DFT results

Tl$_{6}$Se$_{2}$S in C2/m by HSE06+D3 -> calculated E$_{g}$ (direct) 0.93 eV, calculated energy gap including spin-orbit interaction 0.49 eV, D$_{calc}$ 9.03 g/cc, ΔE vs. competing phases 7 meV/atom
TeSe$_{2}$ in Pa-3 by r2SCAN+D3(BJ) -> calculated E$_{g}$ 0.00 eV
RbBa$_{2}$SbO$_{5}$ in Immm by r2SCAN meta-GGA -> effective mass of electrons 0.48 m_e
Y$_{11}$Ni$_{4}$Al$_{9}$ in Cmmm by r2SCAN meta-GGA -> C11 139 GPa, C12 38.7 GPa, C13 49.7 GPa, C22 132 GPa, C23 55.1 GPa, C33 106 GPa
Ti$_{2}$O(PO$_{4}$)$_{2}$ in P-1, Nb$_{\mathrm{Ti}}$, 2i site at (0.28, 0.77, 0.15) by r2SCAN with HSE06 band edges (remark: further charges may be stable) -> (+/0) donor level above the valence band 3.91 eV
Nb2FeC in R-3m by DFT (PBEsol) -> E$_{f}$ -0.20 eV atom⁻¹
C(0001) (P6$_{3}$/mmc)/SrN$_{2}$O$_{6}$(111) (Pa-3) stack by r2SCAN+rVV10 (remark: this method failed a lab check: work of separation) -> separation work 0.17 J m⁻²
Rb$_{4}$SeS in R-3m by r2SCAN with spin–orbit coupling -> spin splitting of the valence band 0.00 meV, valence-band spin-splitting coefficient α 0.00 eV Å, spin-splitting energy ΔE (CB) 0.00 meV, coefficient α of the linear-in-k spin splitting in the conduction band 0.00 eV Å
CdMg4S2Se3 in Imm2 by r2SCAN meta-GGA (remark: doubtful) -> m$_{h}$* (harmonic average over directions) 0.705 m_e
Na$_{3}$Tm$_{3}$ZrS$_{8}$ in R-3m by r2SCAN meta-GGA (remark: 4f levels left out) -> calculated E$_{g}$ 2.20 eV
Ni2Fe10O15(SeO3)2 in R32 by derived from the RPA on the spins' coupling (on r2SCAN+U's orbitals) -> RPA stabilization energy of the lowest antiferro- or ferrimagnetic order over FM 217 meV per magnetic atom
Li3Mn(HPO4)(PO4) in P21 by r2SCAN+U -> paramagnetic Curie temperature θ$_{p}$ -2.0 K
Pt(NH$_{3}$)$_{2}$(OH)$_{2}$Cl$_{2}$ in P2$_{1}$/m by r2SCAN+rVV10 -> principal EFG component V$_{zz}$ at the N site 0.97 ×10²¹ V/m², N quadrupolar asymmetry parameter η$_{Q}$ 0.93, absolute value of eQV_zz/h at the nitrogen nucleus 0.480 MHz, highest NQR transition frequency for N 0.471 MHz
Ca2La3NpN6 in P-1 by r2SCAN meta-GGA -> magnetic moment at the Np site 1.82 Bohr magnetons
AlB2-type molybdenum diboride, Pd$_{\mathrm{Mo}}$, 12.5% Pd doping by rMS-RPBEl -> electronic DOS in a window of about ±0.4 eV centered on the Fermi energy 0.411 states/eV per atom
Er3CuGeS7 in P63, at 300 K by r2SCAN meta-GGA -> 50% quantile of the κ$_{L}$-weighted phonon frequency distribution 36 cm⁻¹, 90% quantile of the κ$_{L}$-weighted phonon frequency distribution 74 cm⁻¹